With SevenNet-l3i5 (machine-learned potential), we obtain for tetragonal BaCuPO$_{4}$ (I$\bar{4}$) a volume of the unit cell (14 atoms) of 238.1 Å³.